{"compound": "BaTa₂F₁₂", "space_group": "P1", "method": "HSE06", "theoretical smallest direct band-gap energy E_g,dir [eV]": 7.96, "theoretical band gap with SOC [eV]": 7.86, "theoretical direct gap E_g,dir with spin-orbit coupling included [eV]": 7.86}
{"compound": "monoclinic erbium oxyhydroxide", "method": "HSE06", "remark": "4f levels left out", "theoretical smallest direct band-gap energy E_g,dir [eV]": 5.77}
{"compound": "C₁₃H₁₅AlN₂", "space_group": "P1̄", "method": "r2SCAN+rVV10", "theoretical smallest direct band-gap energy E_g,dir [eV]": 2.15}
{"compound": "K₄CrS₄", "space_group": "P4₂/nmc", "method": "HSE06", "theoretical smallest direct band-gap energy E_g,dir [eV]": 2.37}
{"compound": "CsTl2IF2", "space_group": "P21/m", "method": "HSE06", "theoretical smallest direct band-gap energy E_g,dir [eV]": 3.96, "theoretical band gap with SOC [eV]": 3.57, "theoretical direct gap E_g,dir with spin-orbit coupling included [eV]": 3.64}
{"compound": "Ag₂BiZnF₈", "space_group": "P2/m", "method": "HSE06", "theoretical smallest direct band-gap energy E_g,dir [eV]": 0.58, "theoretical band gap with SOC [eV]": 0.45}
{"compound": "vacancy-ordered double perovskite rubidium hexabromostannate", "space_group": "Fm3̄m", "system": "on the r2SCAN+rVV10 structure", "method": "HSE06 with spin-orbit coupling", "theoretical smallest direct band-gap energy E_g,dir [eV]": 2.13}
{"compound": "In₅As₃S₃", "space_group": "Cm", "method": "HSE06", "theoretical smallest direct band-gap energy E_g,dir [eV]": 1.50}
{"compound": "FeNb₂O₆ (iron(II) niobate)", "space_group": "P4₂/mnm", "method": "HSE06", "theoretical smallest direct band-gap energy E_g,dir [eV]": 1.85, "measured": "FeNb2O6 (columbite, Pbcn): optical gap 2.08 eV (Fe2+ to Nb5+ charge-transfer transition)"}
{"compound": "Cs₂NaZrBr₆", "space_group": "Fm3̄m", "method": "HSE06", "theoretical smallest direct band-gap energy E_g,dir [eV]": 1.46}
{"compound": "C₄H₈Li₂N₈O₁₀", "space_group": "P1̄", "method": "r2SCAN+rVV10", "theoretical smallest direct band-gap energy E_g,dir [eV]": 3.09}
{"compound": "C32H24N2O2", "space_group": "C2", "method": "HSE06", "theoretical smallest direct band-gap energy E_g,dir [eV]": 2.96, "theoretical band gap with SOC [eV]": 2.96}